L12 NbRh₃, (110) plane strained biaxially by +1.5% | DFT-r2SCAN | lowest Γ-point phonon frequency excluding acoustic modes (imaginary reported as negative): 125.6 1/cm
LaPtN (No. 131) | DFT-PBEsol | lowest Γ-point phonon frequency excluding acoustic modes (imaginary reported as negative): -243.9 1/cm
Ba₂LuAgO₄ (No. 123) | DFT-HSE06 (remark: doubtful: two programs disagree under PBEsol) | lowest Γ-point phonon frequency excluding acoustic modes (imaginary reported as negative): 11.28 1/cm
MgScNO (No. 57) | DFT-PBEsol | lowest Γ-point phonon frequency excluding acoustic modes (imaginary reported as negative): 115.6 1/cm
RhCu₂In (No. 123), +2.4% uniaxial strain parallel to [001] | SevenNet-l3i5 (machine-learned potential) | lowest Γ-point phonon frequency excluding acoustic modes (imaginary reported as negative): 102.0 1/cm
Ta₃Ru (No. 123) | PET-OMat-S (machine-learned potential) | lowest Γ-point phonon frequency excluding acoustic modes (imaginary reported as negative): 111.0 1/cm
Ni2PtAg3Bi6 (R-3), -1% biaxial strain in the (0001) plane | PET-OMAD-S (machine-learned potential) | lowest Γ-point phonon frequency excluding acoustic modes (imaginary reported as negative): 46.00 1/cm
YInSe₃ (No. 62) | DFT-r2SCAN | lowest Γ-point phonon frequency excluding acoustic modes (imaginary reported as negative): -39.23 1/cm | mean clamped-ion dielectric constant: 9.078 | long-wavelength refractive index n∞ averaged over polarisation directions: 3.013
PbSb₂Te₄ (No. 166) | rVV10 | lowest Γ-point phonon frequency excluding acoustic modes (imaginary reported as negative): 33.15 1/cm
CsKTl2Pb2 (P4mm) | DFT-HSE06 | lowest Γ-point phonon frequency excluding acoustic modes (imaginary reported as negative): 29.67 1/cm
Cd₅Ag (No. 187) | DFT-PBEsol | lowest Γ-point phonon frequency excluding acoustic modes (imaginary reported as negative): 35.27 1/cm | phonon-induced electrical resistivity parallel to the basal plane at 300 K: 6.066 uOhm cm | ρc (phonon-limited, 300 K): 5.881 uOhm cm | electron-phonon interaction constant lambda: 0.246 | conduction-electron mean free path at 300 K: 24.44 nm
AuRhO₂ (No. 194) | MACE-MPA-0 (machine-learned potential) | lowest Γ-point phonon frequency excluding acoustic modes (imaginary reported as negative): 52.54 1/cm
SrLa₂Ga₃ (No. 123) | DFT-r2SCAN | lowest Γ-point phonon frequency excluding acoustic modes (imaginary reported as negative): 52.67 1/cm
Al₆Si₅ (No. 167), same cell size and shape as Al₆Ge₅ | DFT-r2SCAN | lowest Γ-point phonon frequency excluding acoustic modes (imaginary reported as negative): 77.44 1/cm
hydrogen (No. 205) | HSE06+D3 (remark: doubtful: two programs disagree under rVV10) | lowest Γ-point phonon frequency excluding acoustic modes (imaginary reported as negative): 97.52 1/cm
CsI₂ (No. 12), +4.5% shear, axes [010] and [100] | DFT-r2SCAN | lowest Γ-point phonon frequency excluding acoustic modes (imaginary reported as negative): 13.78 1/cm | mean clamped-ion dielectric constant: 4.058 | long-wavelength refractive index n∞ averaged over polarisation directions: 2.015
Ta₃Ru₄Cu (No. 47), +1.5% uniaxial strain parallel to [001] | DFT-PBEsol | lowest Γ-point phonon frequency excluding acoustic modes (imaginary reported as negative): 75.46 1/cm
Mn₂Li₃Au₃ (No. 47) | DFT-PBEsol (remark: not the ground state) | lowest Γ-point phonon frequency excluding acoustic modes (imaginary reported as negative): 31.14 1/cm
KScGeBr₃Cl₃ (No. 1) | DFT-r2SCAN | lowest Γ-point phonon frequency excluding acoustic modes (imaginary reported as negative): 22.86 1/cm | mean clamped-ion dielectric constant: 3.416 | long-wavelength refractive index n∞ averaged over polarisation directions: 1.848
In₄BiSb₂Se (No. 121), ε_biax = +2% in the (100) plane, all other strains zero | DFT-PBEsol | lowest Γ-point phonon frequency excluding acoustic modes (imaginary reported as negative): 33.77 1/cm
AlB₄N₅ (No. 44), at 3 GPa | DFT-PBEsol | lowest Γ-point phonon frequency excluding acoustic modes (imaginary reported as negative): 292.2 1/cm | direction-averaged lattice contribution to the thermal conductivity at 300 K: 211.6 W/(m K) | κl,avg (300 K, no isotope scattering): 240.5 W/(m K)
Cd₃SnS₃Te (No. 160), same cell size and shape as Cd₃ZnS₃Te | DFT-PBEsol | lowest Γ-point phonon frequency excluding acoustic modes (imaginary reported as negative): 38.89 1/cm
WTi₅ (No. 155) | EAM (force field) | lowest Γ-point phonon frequency excluding acoustic modes (imaginary reported as negative): 102.3 1/cm
Sr₄B₂O₆BrCl (No. 156) | MACE-MPA-0+D3(BJ) (machine-learned potential) | lowest Γ-point phonon frequency excluding acoustic modes (imaginary reported as negative): 63.46 1/cm
CaSn₂Se₃ (No. 164) | DFT-HSE06 | lowest Γ-point phonon frequency excluding acoustic modes (imaginary reported as negative): 28.90 1/cm
Ba₂TaO₄ (No. 139), at 2 GPa | DFT-HSE06 | lowest Γ-point phonon frequency excluding acoustic modes (imaginary reported as negative): 89.26 1/cm
TaNbAgNi (No. 99) | DFT-PBEsol | lowest Γ-point phonon frequency excluding acoustic modes (imaginary reported as negative): 103.2 1/cm
Sc₂TiSiC (No. 123) | DFT-PBEsol | lowest Γ-point phonon frequency excluding acoustic modes (imaginary reported as negative): 139.6 1/cm
SrHfO3 (Cmcm), -1.5% biaxial strain in the (010) plane | DFT-r2SCAN | lowest Γ-point phonon frequency excluding acoustic modes (imaginary reported as negative): -50.23 1/cm | mean clamped-ion dielectric constant: 4.096 | long-wavelength refractive index n∞ averaged over polarisation directions: 2.024
BeZnCd4Se6 (Cm) | DFT-HSE06 | lowest Γ-point phonon frequency excluding acoustic modes (imaginary reported as negative): 43.23 1/cm
Ca₃Se₂Te (No. 164) | N12 | lowest Γ-point phonon frequency excluding acoustic modes (imaginary reported as negative): 78.24 1/cm | mean clamped-ion dielectric constant: 6.292 | long-wavelength refractive index n∞ averaged over polarisation directions: 2.508 | linear birefringence (e-ray index minus o-ray index): -0.020
TiIn (No. 123) | MACE-MPA-0 (machine-learned potential) | lowest Γ-point phonon frequency excluding acoustic modes (imaginary reported as negative): 134.1 1/cm